GGA-PBEsol gives AuAg (space group Imma) a unit cell volume of 671.2 Å³ and a number of formula units Z of 20.
GGA-PBEsol gives Ti3W3Ge2Si (space group P-62m) a unit cell volume of 136.3 Å³ and a number of atoms in the cell of 9.
rev-vdW-DF2 predicts that lithium thioantimonate (space group Pmn2₁) has a unit cell volume (Z = 2) of 348.5 Å³.
PET-OMAD-S (machine-learned potential) gives TaNb₂N₃ (space group P-3m1) a unit cell volume (6 atoms) of 62.95 Å³.
GGA-PBEsol gives Lu₂ZnSi₂ (space group Immm) a unit cell volume (10 atoms) of 183.1 Å³ and a volume per atom of 18.31 Å³.
vdW-DF-C09 predicts that MgFe2O4 (space group Cmcm) has a unit cell volume of 263.1 Å³ and a number of formula units Z of 4.
optPBE-vdW predicts that CoNiB₂ (space group Amm2) has a unit cell volume (8 atoms) of 64.30 Å³.
r²SCAN+rVV10 gives C₁₀H₁₀F₆N₂O₄ (space group P2₁/c) a unit cell volume of 642.6 Å³ and a number of formula units Z of 2.
r²SCAN gives Cu3HfTa3O12 (space group R3c) a unit cell volume (hexagonal axes) of 1321 Å³ and a number of formula units Z of 6.
r²SCAN+U predicts that CsAgNpBr₅ (space group C2/c) has a unit cell volume (Z = 4) of 1278 Å³.
PET-OMAD-S (machine-learned potential) predicts that In₅Sn₂ (space group C2/m) has a unit cell volume (Z = 2) of 362.6 Å³.
r²SCAN+rVV10 gives PdIn₁₅As₁₆ (space group I-42m) a unit cell volume of 1772 Å³ and a number of atoms in the cell of 64.
r²SCAN gives Sc4CoCu3 (space group P4/mmm) a unit cell volume (8 atoms) of 133.2 Å³ and a volume per atom of 16.64 Å³.
MACE-MPA-0 (machine-learned potential) gives Fe₆CoNi (space group P4/mmm) a unit cell volume of 94.27 Å³ and a number of atoms in the cell of 8.
PET-OMat-S (machine-learned potential) predicts that L21 FeCo₂Si has a unit cell volume (16 atoms) of 177.3 Å³.
CHGNet 0.3.0 (machine-learned potential) gives STO (space group P4mm) a unit cell volume of 61.79 Å³ and a number of formula units Z of 1.
r²SCAN predicts that SrWO₃ (space group Pm-3m) has a unit cell volume (5 atoms) of 63.55 Å³.
r²SCAN+SOC predicts that Mg4La2PtCu (space group Amm2) has a unit cell volume of 374.4 Å³ and a number of formula units Z of 2.
r²SCAN gives Ca3Pb (space group Pm-3m) a unit cell volume of 128.0 Å³ and a number of atoms in the cell of 4.
r²SCAN0 gives tetragonal BaO2 (space group I4/mmm) a unit cell volume of 98.10 Å³, a number of formula units Z of 2 and a volume per atom of 16.35 Å³.
r²SCAN gives MnTi₃N₄ (space group Pm-3m) a unit cell volume (Z = 1) of 75.52 Å³.
r²SCAN gives Zr₈In₂C₃N₃ (space group P-3m1) a unit cell volume (Z = 1) of 243.8 Å³.
r²SCAN predicts that AlTeI (space group Pnnm) has a unit cell volume (12 atoms) of 473.4 Å³.
r²SCAN+rVV10 predicts that Cs₃Ge₂Cl₉ (space group P3m1) has a unit cell volume (14 atoms) of 411.3 Å³.